Computed values

## BaPdO3 (space group P63/mmc)
DFT-PBEsol results
cell volume V (10 atoms): 146.4 Å³

## CaIr2Al3 (space group P4/mmm)
DFT (LDA) results
unit cell volume (Z = 1): 95.47 Å³

## Ba8Nb8C7N8 (space group P-4m2)
DFT-r2SCAN results
volume of the conventional unit cell (31 atoms): 562.6 Å³

## trigonal Mg<sub>2</sub>ZnO<sub>3</sub> (space group #164)
rigid-ion Morse (force field) results
volume of the unit cell (Z = 1): 56.20 Å³
volume per atom: 9.366 Å³

## oP10-chromium tetraboride
DFT-PBEsol results
unit cell volume (Z = 2): 72.12 Å³

## monoclinic RhCuZn<sub>4</sub> (space group #12)
BEEF-vdW results
cell volume (12 atoms): 169.7 Å³
volume per atom: 14.14 Å³

## HfTaGa (space group P4/nmm)
SG4 results
volume of the unit cell (6 atoms): 109.2 Å³
volume per atom: 18.21 Å³

## rhombohedral yttrium monoaluminate (space group #167)
revPBE results
unit cell volume (hexagonal axes, Z = 6): 317.8 Å³
volume per atom: 10.59 Å³

## Na3As-type trilithium phosphide
DFT-PBE results
unit-cell volume: 117.0 Å³
number of formula units Z: 2

## tetragonal TiNbRu<sub>2</sub> (space group #123)
PET-OMAD-S (machine-learned potential) results
unit cell volume (Z = 2): 118.2 Å³

## monoclinic CoFe<sub>3</sub>PtNi<sub>3</sub> (space group #8)
DFT-r2SCAN results
unit cell volume: 189.0 Å³
number of atoms in the cell: 16

## K2Sr2Mg5TiSb8O30 (space group P3)
DFT-r2SCAN results
conventional cell volume: 633.1 Å³
number of formula units Z: 1

## CaAc2S4 (space group Pbam)
DFT-r2SCAN results
cell volume V: 389.9 Å³
number of atoms in the cell: 14

## rhombohedral Ge<sub>5</sub>Te<sub>6</sub> (space group #166)
DFT-HSE06 results
unit cell volume (hexagonal axes, 33 atoms): 911.8 Å³

## Na6MoAs4 (space group P63mc)
r2SCAN+rVV10 results
volume of the unit cell: 544.3 Å³
number of atoms in the cell: 22

## Cd2Re2O7 (space group Fd-3m)
DFT-PBEsol results
unit cell volume (Z = 8): 1074 Å³
volume per atom: 12.20 Å³

## monoclinic GeSi<sub>2</sub>As<sub>3</sub> (space group #12)
r2SCAN+rVV10 results
volume of the unit cell (Z = 4): 556.3 Å³

## trigonal Ge<sub>2</sub>O (space group #164)
DFT-PBEsol results
remark: doubtful: it relaxed to a cell whose proportions differ from the given one's by over 8%
unit cell volume: 42.33 Å³
number of atoms in the cell: 3

## cubic TiRuTe (space group #216)
DFT-PBEsol results
unit cell volume: 222.8 Å³
number of formula units Z: 4
volume per atom: 18.57 Å³

## hexagonal CoPdNi<sub>6</sub> (space group #187)
EAM (force field) results
volume of the conventional unit cell: 92.47 Å³
number of atoms in the cell: 8
volume per atom: 11.56 Å³

## tetragonal HfWO<sub>4</sub> (space group #123)
DFT-PBE results
unit cell volume (Z = 1): 62.88 Å³
volume per atom: 10.48 Å³

## Hf8CoRhZn2 (space group I4/mmm)
GAM results
volume of the unit cell (Z = 2): 464.3 Å³

## monoclinic Sn<sub>2</sub>SiGeO<sub>6</sub> (space group #12)
rev-vdW-DF2 results
volume of the conventional unit cell: 240.7 Å³
number of formula units Z: 2

## cubic ordered Al<sub>0.25</sub>In<sub>0.75</sub>P (space group #215)
DFT-PBEsol results
conventional cell volume (8 atoms): 194.9 Å³

## zircon-type yttrium chromate(V)
LAK results
unit cell volume: 323.3 Å³
number of atoms in the cell: 24

## Fe5Co4Ni (space group P4/mmm)
EAM (force field) results
cell volume (10 atoms): 114.0 Å³

## Ti2SSe3 (space group P3m1)
PBE+D3(BJ) results
volume of the conventional unit cell (6 atoms): 119.4 Å³

## hexagonal niobium monotelluride (space group #187)
MACE-MPA-0 (machine-learned potential) results
unit cell volume: 41.80 Å³
number of formula units Z: 1
volume per atom: 20.90 Å³

## cubic Ir<sub>4</sub>Mg<sub>3</sub>In<sub>5</sub> (space group #215)
HISS results
cell volume (12 atoms): 246.6 Å³
volume per atom: 20.55 Å³

## tetragonal zinc aluminum sulfide (space group #82)
r2SCANh results
unit cell volume: 291.6 Å³
number of atoms in the cell: 14

## NiWSb2 (space group P63/mmc)
DFT-r2SCAN results
unit cell volume: 149.8 Å³
number of atoms in the cell: 8

## Ti4Si (space group Ibam)
DFT-r2SCAN results
unit cell volume: 326.4 Å³
number of atoms in the cell: 20